Compound; Symmetry; Method; Result
SnO2; Fd-3m; LDA; unit cell volume (24 atoms) 680.2 Å³
Zn₂Pt₃Nb; #123; PET-MAD-S 1.6 (machine-learned potential); "unit cell volume 89.73 Å³; number of formula units Z 1"
SrCa2Al; P4mm; SevenNet-0 (machine-learned potential); "unit cell volume (Z = 1) 148.9 Å³; volume per atom 37.23 Å³"
lithium orthoniobate; #12; r²SCAN; unit cell volume (64 atoms) 595.8 Å³
In₃NAs₂; #44; PET-OMAD-S (machine-learned potential); "unit cell volume 279.0 Å³; number of formula units Z 2"
In₉Ag₂Ca₃; #71; r²SCAN; unit cell volume (28 atoms) 698.3 Å³
Hf3ZrS8; C2/m; PET-OMAD-S+D3(BJ) (machine-learned potential); "unit cell volume (24 atoms) 497.3 Å³; volume per atom 20.72 Å³"
Au₂Ti; #139; r²SCAN; "unit cell volume 101.2 Å³; number of formula units Z 2"
InGa3PSb3; P3m1; GAM; "unit cell volume 243.6 Å³; number of atoms in the cell 8; volume per atom 30.45 Å³"
VNb₄TaN₆; #174; MACE-MPA-0 (machine-learned potential); "unit cell volume 133.9 Å³; number of atoms in the cell 12"
AlV₅; #65; r²SCAN; "unit cell volume 167.4 Å³; number of formula units Z 2"
RuNiAl2; I4/mmm; PET-OMat-S (machine-learned potential); "unit cell volume 204.6 Å³; number of atoms in the cell 16"
SnPb₆O₈; #216; r²SCAN; "unit cell volume 1387 Å³; number of atoms in the cell 60; volume per atom 23.12 Å³"
CuCoFe₂; #10; LDA; unit cell volume (4 atoms) 43.09 Å³
CsRb2InBr2Cl2; P2/m; vdW-DF-cx; "unit cell volume 310.2 Å³; number of atoms in the cell 8"
K₂O₆BrCl; #160; LDA; "unit cell volume (hexagonal axes) 450.9 Å³; number of formula units Z 3"
Cr₂GeTe₃; #11; r²SCAN+rVV10; unit cell volume (72 atoms) 1775 Å³
HfCu₂Na₂Se₄; #12; r²SCAN; unit cell volume (Z = 2) 374.6 Å³
Hf₂ZrS₃Se₃; #156; optB88-vdW; "unit cell volume 217.0 Å³; number of formula units Z 1; volume per atom 24.11 Å³"
MoAmBa₂O₆; #12; r²SCAN+U; "unit cell volume (Z = 2) 307.4 Å³; volume per atom 15.37 Å³"
Mg4HfSnO8; C2/m; r²SCAN+rVV10; "unit cell volume 323.2 Å³; number of atoms in the cell 28"
MgCd₂S₂Se; #44; r²SCAN; unit cell volume (Z = 2) 306.9 Å³
AlZnNi₃Y; #189; r²SCAN; unit cell volume (Z = 3) 262.6 Å³
PdNi₃Ti₂ZrAs₄; #6; r²SCAN; "unit cell volume 172.5 Å³; number of formula units Z 1"